According to r2SCAN+rVV10 with HSE06 band edges, Im-3m Ta(110) on P6/mmm Li3N(10-10) (remark: this method failed a lab check: a barrier's change between two metals on one substrate) has a Φ_Bn of -0.0255 eV and a Φ_Bp of 2.03 eV.
According to r2SCAN with HSE06 band edges, Hf on Si's site in BaHfSi3O9 in P-6c2 has a charge-state transition level (0/+) referenced to the VBM of 0.95 eV, a charge-state transition level (0/+) under the CBM of 5.53 eV, a charge-state transition level (2-/0) referenced to the VBM of 5.92 eV and a charge-state transition level (2-/0) under the CBM of 0.55 eV.
At the r2SCAN+U level, inverse spinel NiAl₂O₄ in P4₁22, #91 (temperature: 600 K) shows a median mean free path of heat-carrying phonons of 82 nm, a median phonon group velocity (heat-carrying modes) of 5.1 km/s and a thermal-conductivity-weighted median phonon lifetime of 12 ps.
According to r²SCAN, triclinic Ni₇Cu₄Zn in P-1, #2 has a bulk modulus K of 189 GPa.
At the r²SCAN level, rhombohedral Y₂NiAl₆Si₄ in R-3m, #166 shows a ħω_p of 3.73 eV, a v_F,rms of 6.87 ×10⁵ m/s, a ρλ of 25.7 ×10⁻¹⁶ Ω m², a minimum plasma energy ħω_p of 2.06 eV, a maximum plasma frequency of 4.33 eV and a ρλ product along the best axis of 19.4 ×10⁻¹⁶ Ω m².
According to r²SCAN, tetragonal RuRhPt in I4mm, #107 has an absorption cross section per particle volume (C_abs/V) for a small sphere immersed in water, 400 to 700 nm of 6.6 μm²/μm³ and an absorption cross section per particle volume (C_abs/V) for a small sphere immersed in water, 700 to 1350 nm of 1.5 μm²/μm³.
At the r²SCAN level, tetragonal Mg₂PdO₄ in P4₁22, #91 shows a formation energy from the elements of -1.97 eV/atom.
According to HSE, the point defect Zn_Sn (6-fold site) in rhombohedral Ir₂PdSn₄ in R-3m, #166 (1-in-16 replacement) has an electronic density of states near the Fermi level (within about 0.4 eV) of 0.352 states/eV per atom.
At the r²SCAN level, orthorhombic Mg₃Zn₆Ga₅ in Pmmn, #59 shows a density of states at the Fermi energy of 0.21 per eV per atom.
According to GGA-PBEsol, cubic RuGaGe in F-43m, #216 has a formation energy from the elements of -0.08 eV/atom.
According to r2SCAN+rVV10, monoclinic C₁₀H₁₁N₃O in Cc, #9 has a bulk modulus K of 13 GPa.
According to r²SCAN, tetragonal Ti₂Rh₂In in P4/mbm, #127 has an ε′(633 nm) of 3.8 and an ε″(633 nm) of 30.
At the r²SCAN level, tetragonal ordered CaMg₀.₅Zn₁.₅Au₂ in P-4m2, #115 shows a ħω_p of 5.37 eV, a v_F,rms of 7.82 ×10⁵ m/s, a ρλ of 13.9 ×10⁻¹⁶ Ω m², a minimum plasma energy ħω_p of 4.76 eV, a maximum plasma frequency of 5.65 eV and a ρλ product along the best axis of 12.4 ×10⁻¹⁶ Ω m².
According to r2SCAN+rVV10, In5Se6 in C2/m has a mean Bader effective charge Q_B of In of 1.03 e and a mean Bader effective charge Q_B of Se of -0.86 e.
According to r2SCAN shifted to the HSE06 gap, tetragonal LiAgCu₂Cl₄ in I-42m, #121 has a direct absorption edge (α = 1 μm⁻¹) of 2.87 eV, a calculated absorption edge offset above E_g of 0.03 eV, a direct absorption edge (α = 10 μm⁻¹) of 4.99 eV, an α_dir(589 nm) of 0.00 per μm and an ideal solar cell efficiency for a 0.5 μm thick absorber with direct absorption only of 5.8 %.
According to r²SCAN, antifluorite Na₂Se has a thermal expansion contribution to the band gap temperature coefficient at 300 K of -0.26 meV/K, an implicit (lattice dilation) part of the zero-point bandgap correction of -29 meV and a thermal expansion (TE) correction to the static-lattice bandgap at 300 K of -87 meV.